Calculations on C15H18Br3ClO3 in C2, no. 5 with r²SCAN+rVV10 yield a bromine 4p occupation number per atom of 5.1, an occupied Br 4p band centre relative to the VBM of -1.78 eV, a chlorine 3p occupation number per atom of 5.1 and an occupied Cl 3p band centre relative to the VBM of -2.53 eV. Calculations on Sr6Pd2In in Immm, no. 71 with r²SCAN yield a number of interstitial electrons per formula unit of 0.48. In the lab, Mg2SiO4 (Pnma) shows a formation enthalpy of -2174 kJ/mol, or -3.2189 eV/atom (298 K). Calculations on Mg2SiO4 in P-3m1, no. 164 with r²SCAN yield a ΔE_f of -3.06 eV/atom. With r²SCAN+rVV10 with HSE06 band edges, we obtain for a Ni dopant on a Mg site (NiMg) in AgMg2GaTe4 in I-42m, no. 121 a ZPL for capture of a valence-band hole (initial charge state -1) of 1.33 eV, a Franck–Condon relaxation energy on hole trapping by the -1 charge state of 0.14 eV, a mean energy of the phonons coupled to hole capture by a centre of charge -1 of 19 meV, a lower bound to the Huang-Rhys S factor for hole capture at a centre in charge state -1 of 7.2, a classical hole capture barrier from the configuration coordinate diagram (initial charge -1) of 2.54 eV and a luminescence peak if a centre of charge -1 captures a hole radiatively of 1.19 eV. With r²SCAN+rVV10, we obtain for Ra2SrS3 in P-3m1, no. 164 an energy offset between the first and second valence bands of 0.00 eV. Calculations on CuNiSbS3 in P212121, no. 19 with r²SCAN yield an effective mass of holes in the a direction of 0.66 m_0, a m_h* (∥ c) of 1.1 m_0 and a b-axis hole effective mass of 1.9 m_0. Calculations on amorphous Ge45Sb18Se37 with r²SCAN+rVV10 (remark: a learned potential made the glass) yield a phonon heat capacity C_v(500 K) in the harmonic approximation of 0.292 J g⁻¹ K⁻¹ and a phonon heat capacity C_v(600 K) in the harmonic approximation of 0.294 J g⁻¹ K⁻¹. With r²SCAN and PBEsol+U, we obtain for Sr2MnZrS5 in Cmc21 a maximum squared thickness-shear coupling factor of 3.5 %, a largest effective e_31 of a substrate-clamped film of 0.36 C/m2 and a max. energy harvesting FoM of 0.8 GPa. Calculations on the Ta 4f core level of Ta4N5 in I4/m (reference: tantalum, in space group 229) with r²SCAN yield a binding energy relative to the Fermi level of 24.01 eV, a core-level ΔE_b of 2.41 eV, an initial-state CLS of 2.29 eV and a screening contribution to the core-level shift of 0.12 eV. Calculations on BaAl4O7 in C2/c, no. 15 with r²SCAN yield a √⟨u_a²⟩ of O at 298 K of 0.095 angstrom, a root-mean-square displacement of oxygen atoms along b at 298 K of 0.090 angstrom and a root mean square atomic displacement (O, ∥ c, 298 K) of 0.086 angstrom. Calculations on La2IrPt3Al4 in P-4m2 with PBEsol+SOC yield an unscreened plasma energy ħω_pl of 3.5 eV, a square root of the mean-square Fermi velocity of 0.38 ×10⁶ m/s, a density of states at the Fermi level for both spins of 0.60 per eV per atom, an EPC constant λ of 0.54, an electron-phonon coupling parameter for transport of 0.55 and an energy below which phonons contribute 50% of the transport coupling constant λ_tr of 11 meV. Calculations on MgZnSSe in P-4m2 (+3% biaxial strain in the (001) plane) with GGA-PBEsol yield an ε_s of 8.7. With GGA-PBEsol, we obtain for a (10-10)-oriented surface of Li2Ag in P6/mmm, no. 191 an E_vac − E_F of 2.99 eV. With r²SCAN+U+rVV10 shifted to the HSE06 gap, we obtain for FeCrO2Cl2 in Pmm2, no. 25 a refractive index in the long-wavelength limit of 2.07, an optical dielectric constant of 4.30, a refractive index at 589 nm of 2.16, a Δn (long-wavelength limit) of 0.102, a birefringence value (Δn) at λ = 589 nm of 0.118 and a direct absorption onset at α = 1 μm⁻¹ of 3.29 eV. Calculations on TlAsP2Se6 in P21, no. 4 with r²SCAN+rVV10 yield a distance to the convex hull of 0.0 meV atom⁻¹, a cohesive energy per atom of 3.07 eV/atom, a calculated density of 5.07 g/cm^3 and a heat of formation with spin-orbit effects included of -0.183 eV/atom. Calculations on ZrCo4Zn in F-43m, no. 216 with r²SCAN yield a μ_0M_s of 0.84 T and a spin polarization ratio at the Fermi level of -60 %. With HSE, we obtain for BiMoSbO6 in C2 a ΔE_f of -1.54 eV/atom. With r²SCAN+U, we obtain for Ra2NiF6 in I4/mmm, no. 139 a calculated min. direct gap of 5.03 eV and a calculated E_g^SOC of 4.93 eV. Calculations on Pd2Au3Zn in P-1, no. 2 with r²SCAN yield a ΔE_f of -0.22 eV/atom. Calculations on RbSnBrCl2 in P21/m, no. 11 with HSE yield a calculated bandgap energy of 3.54 eV. Calculations on C10H10N2 in Fdd2, no. 43 with r²SCAN+rVV10 yield an energy offset between the first and second valence bands of 0.00 eV. With r²SCAN+rVV10, we obtain for Pm-3m TbZn(100) on Pm-3m ScPd3(100) a separation work of 3.78 J m⁻², a smallest cross-interface atomic separation of 2.50 angstrom and an interfacial contact potential of -1.68 eV. Calculations on Ga5P4Sb in R3m, no. 160 (at 3 GPa) with GGA-PBEsol yield a volume of 20.9 Å^3/atom. Calculations on NiSb2 (101) (Pnnm)/LaRh (010) (Cmcm) with r²SCAN+rVV10 yield a separation work of 1.70 J m⁻², a smallest cross-interface atomic separation of 2.66 angstrom and an interfacial contact potential of 1.90 eV. Calculations on the La4Ti3O12 (01-12) (R-3)/CaGeN2 (101) (I-42d) heterojunction with r²SCAN+rVV10 with HSE06 band edges yield a VBO (La4Ti3O12 relative to CaGeN2) of -1.48 eV and a CBO (La4Ti3O12 relative to CaGeN2) of -0.99 eV. With PBEsol+D3(BJ), we obtain for C3IN in P21/m (remark: doubtful: it relaxed to a cell whose proportions differ from the given one's by over 8%) a lowest Γ-point phonon frequency excluding acoustic modes (imaginary reported as negative) of 32.91 1/cm. With r²SCAN+U, we obtain for Ca3Fe2W2O12 in R3m, no. 160 a ⟨V_Bader⟩(Ca) of 12.3 Å3, a ⟨V_Bader⟩(Fe) of 7.2 Å3, a ⟨V_Bader⟩(W) of 8.3 Å3 and a ⟨V_Bader⟩(O) of 13.6 Å3. Calculations on C22H26O6S in Amm2, no. 38 with r²SCAN+rVV10 shifted to the HSE06 gap yield a direct absorption onset at α = 1 μm⁻¹ of 3.95 eV, a calculated absorption onset relative to the band gap of 0.13 eV, a direct absorption onset at α = 10 μm⁻¹ of 3.95 eV, an α_dir(589 nm) of 0.00 per μm and a photovoltaic efficiency limit of a 0.5 μm film from direct optical transitions of 0.0 %. With r²SCAN+rVV10, we obtain for bobierrite (Mg3(PO4)2·8H2O) a volume of 8.2 Å^3/atom. With r²SCAN, we obtain for a (10-12)-oriented surface of NiCuGe in P63/mmc, no. 194 (no spin) a surface energy γ of 1.10 J m⁻². Calculations on MgZn3Zr4Bi4 in I4mm, no. 107 with DFT-LDA (remark: doubtful: it includes the strain energy of another functional's geometry) yield a MgZrBi–ZnZrBi mixing energy (P4/nmm endmembers as reference) of 12.75 meV atom⁻¹. Calculations on the Rb2TeCl6 (110) (Fm-3m)/InP (110) (F-43m) heterojunction with r²SCAN+rVV10 with HSE06 band edges yield a VBO (Rb2TeCl6 relative to InP) of -1.82 eV and a CBO (Rb2TeCl6 relative to InP) of -0.127 eV.